{"formula": "wurtzite aluminum nitride", "case": "Si–Hf defect pair (Si_Al–Hf_Al)", "xc": "r2SCAN", "minimum energy found with respect to the nearest pair for charge +2 and defect–defect distance 4.37 Å [eV]": -0.12}
{"formula": "diamond cubic silicon", "case": "Se–B defect pair (Se_Si–B_Si)", "xc": "r2SCAN", "minimum energy found with respect to the nearest pair for charge +1 and defect–defect distance 3.85 Å [eV]": -0.01, "minimum energy found with respect to the nearest pair for charge +1 and defect–defect distance 4.52 Å [eV]": 0.13, "minimum energy found with respect to the nearest pair for charge +1 and defect–defect distance 5.45 Å [eV]": 0.20}
{"formula": "monoclinic hafnia", "sg": "P2_1/c, #14", "case": "Nb–Mg defect pair (Nb_Hf–Mg_Hf)", "xc": "r2SCAN", "minimum energy found with respect to the nearest pair for charge -1 and defect–defect distance 4.54 Å [eV]": 0.28}